First-principles data

Y2La3Mg [P4/mmm], -1.5% [110] uniaxial strain by r²SCAN (remark: doubtful: it relaxed to a cell whose proportions differ from the given one's by over 8%) → volume 34 Å³/atom
Fe8Zr3Y [R3m] by r²SCAN → log moment slope with log volume 1.05, hydrostatic bulk modulus 126 GPa
In2CdSiAs4 [I-42m], Ag on the Cd site by r2SCAN+rVV10, against HSE06's band edges → defect's acceptor level, above the valence-band top 0.38 eV, defect's deepest level, from the nearer band edge 0.38 eV
ZnHf [Pm-3m] by SevenNet-l3i5 (machine-learned potential) → highest zone-centre vibration of the computed cell 169.4 cm⁻¹
ULiBr6 [C2/c] by r2SCAN+rVV10 shifted to the HSE06 gap → refractive index at long wavelengths 1.98, electronic permittivity 3.94, refractive index at 589 nm 2.07, birefringence at long wavelengths 0.022, birefringence at 589 nm 0.029, Abbe number 13
TiAg4Te4 [I-42m] by r2SCAN+rVV10 → volume 29 Å³/atom
CuCaO2 [Cmmm] by PBEsol+U → electronic permittivity 7.28, ionic permittivity 10.3, refractive index 2.70, birefringence 0.953, reflectance below the gap 0.211, electronic polarisability 7.53 Å³ per formula unit
Y3Te2Se2 [C2/m] by r2SCAN+rVV10 → colour CIELAB (L*) 56, colour CIELAB (a*) -6, colour CIELAB (b*) -9, colour CIELAB (C*) 11
Ca2AgGe [Fm-3m] by r²SCAN → absorption of a small sphere in water (400 to 700 nm) 20 μm²/μm³, absorption of a small sphere in water (700 to 1350 nm) 6.9 μm²/μm³
Rh2O3(II)-type In2O3 by r²SCAN → calculated least direct gap 1.58 eV; vs expt.: In2O3 (Ia-3): band gap 2.6 eV
Rb3Os2Br9 [P63/mmc] by r2SCAN+rVV10 → shear modulus 9.3 GPa, Young's modulus 23.9 GPa, Poisson ratio 0.28, density 5.39 g/cm³, hydrostatic bulk modulus 18.3 GPa, universal anisotropy index 0.55
SrNiBi2 [C2/m] by r2SCAN+rVV10 → absorption of a small sphere in water (400 to 700 nm) 28 μm²/μm³, absorption of a small sphere in water (700 to 1350 nm) 4.9 μm²/μm³
BeZnO2 [I-42d], CB electrons by r2SCAN with spin–orbit coupling → Seebeck coefficient at 600 K (doping 1e+18 per cm³) -461 μV/K, Seebeck coefficient at 600 K (doping 1e+19 per cm³) -267 μV/K, Seebeck coefficient at 600 K (doping 1e+20 per cm³) -102 μV/K
Au2BaKH6 [C2/c] by r²SCAN → states at the Fermi level 0.25 per eV per atom
Ca2Ni3IrSb4 [P-4m2] by r²SCAN → resistivity times mean free path along worst axis 27.7 ×10⁻¹⁶ Ω m²
SrCuSF [P4/nmm], (100) surface, ending in SrCuSF over SrCuSF, from the bulk band edges by HSE06 → surface ionization energy 4.1 eV
Co2P [Pnma] by PBEsol → density 8.06 g/cm³, states at Fermi level 1.00 per eV per atom; vs expt.: density 7.55 g/cm³ (theoretical density)
K3SrMg2Cl9 [P-3m1] by r2SCAN+rVV10 → calculated band gap 5.4 eV
In3Mg9Sr [C2/m] by r²SCAN → states at the Fermi level per eV per atom of its element (Sr 4d) 0.66, states at the Fermi level per eV per atom of its element (In 5s) 0.077, states at the Fermi level per eV per atom of its element (In 5p) 0.36
AlTi5Sb3 [P63/mcm] by r²SCAN → mean Bader basin volume (Ti) 12.2 Å³, mean Bader basin volume (Al) 17.6 Å³, mean Bader basin volume (Sb) 27.5 Å³
Ga5CuMo2 [Cmmm] by r²SCAN → mean interband ε2 from 800 to 2500 nm 10
Bi2LaBaS6 [P21/c] by r2SCAN+rVV10 → bulk over shear modulus 1.91, longitudinal sound speed 3.98 km/s, transverse sound speed 2.21 km/s, mean sound speed 2.46 km/s, Debye temperature 249 K, minimum lattice thermal conductivity 0.54 W/(m K)
Ca2MgS3 [P-3m1], Zn substituting for Mg, 1 in 4 by MACE-MPA-0 (machine-learned potential) → substitution energy 2.0 eV
Al2Ni9Nb [P4/mmm] by r²SCAN → site moments (Nb) -0.03 μB
Cu15Pd2Ba2 [R-3m] by r²SCAN → reflectance (450 nm) 53 %, reflectance (550 nm) 54 %, reflectance (633 nm) 60 %, reflectance (650 nm) 61 %
V2NiGe [P21/m] by r²SCAN → resistivity times mean free path along worst axis 38.8 ×10⁻¹⁶ Ω m²
monoclinic Bi2Te4O11, C on the O site, atomic position 4e: 0.24, 0.17, 0.39 by r2SCAN with HSE06 band edges → zero phonon line (electron capture at charge +3) 2.10 eV, relaxation energy (electron capture at charge +3) 0.73 eV, mean phonon energy (electron capture at charge +3) 69 meV, classical barrier to nonradiative capture (electron capture at charge +3) 0.65 eV, emission peak if radiative (electron capture at charge +3) 1.37 eV, emission width at 300 K (electron capture at charge +3) 0.56 eV
EuIr3Ge7 [R-3c] by r²SCAN → energy of formation -0.4 eV/atom
film of cubic MgAl2O4 (110) on orthorhombic SrHfO3 (001) by r2SCAN+rVV10 → work of separation 2.82 J/m², shortest distance across 1.79 Å, interface dipole 0.561 eV
Ca2SrAs2 [P-3m1] by r2SCAN with spin–orbit coupling → undoped conductivity over relaxation time (a, 900 K) 8.2e-05 ×10¹⁸ per Ω m s, undoped conductivity over relaxation time (c, 900 K) 0.00011 ×10¹⁸ per Ω m s
C14 Laves phase TiFe2 [P63/mmc], dilute Si solute by r²SCAN (remark: it replaces Fe) → heat of solution at saturation 0.25 eV, change of volume -1.8 Å³ per solute atom
BeCs2Br4 [Pnma] by r2SCAN+rVV10 → electrons per atom (filled shells, Cs 5p) 6.0, band centre from the valence band top (filled shells, Cs 5p) -6.46 eV, electrons per atom (filled shells, Br 4p) 5.5, band centre from the valence band top (filled shells, Br 4p) -1.06 eV